DFT results

Ag4RhNi (I422) by DFT (r2SCAN) (remark: another spin order may be lower) -> total spin moment 1.24 μB per formula unit
PdRh2Se4 (Fd-3m) by DFT (r2SCAN) -> total spin moment 0.00 μB per formula unit
VO2 (vanadium(IV) oxide) (I4_1/amd) by HSEsol (remark: another spin order may be lower) -> total spin moment 1.00 μB per formula unit
Co5Ga4Ge (P2_12_12_1) by DFT (r2SCAN) -> total spin moment 4.24 μB per formula unit
O2Pb3 (Cmme) by r²SCAN+rVV10 -> total spin moment 0.00 μB per formula unit
Fe2PdPt (P4/mmm) by WC -> total spin moment 6.56 μB per formula unit
F54S3Sb20 (P1) by r²SCAN+rVV10 -> total spin moment 0.00 μB per formula unit
LiAgCu2I4 (P-42m) by r²SCAN+rVV10 -> total spin moment 0.00 μB per formula unit